{"formula": "alpha-HfNI", "xc": "r2SCAN+rVV10", "B_0 [GPa]": 44}
{"formula": "Al4PN3", "sg": "P-43m", "xc": "GGA-PBEsol", "shear modulus (VRH average) [GPa]": 82.41, "Young's modulus E in the Hill approximation [GPa]": 210.1, "ω_max(Γ) of the simulation cell [cm⁻¹]": 565.8, "excess enthalpy over a mechanical mixture of F-43m AlP and F-43m AlN [meV atom⁻¹]": 267.7, "ν (Hill average)": 0.274, "empirically estimated Vickers hardness [GPa]": 12.44}
{"formula": "K2Lu3Zn6Ge4", "sg": "P-3m1", "xc": "r²SCAN", "energy above the lowest-energy combination of other phases [meV atom⁻¹]": 40, "total density of states (TDOS) at E_F [per eV per atom]": 0.30}
{"formula": "K2PtI6", "sg": "R-3, no. 148", "xc": "r2SCAN+rVV10", "mass per unit volume [g/cc]": 5.09, "energy above the lowest-energy combination of other phases [meV atom⁻¹]": 5, "E_coh per atom [eV atom⁻¹]": 2.72, "lab value": "K2PtI6 (Fm-3m): density 4.96 g/cm³ (298 K)"}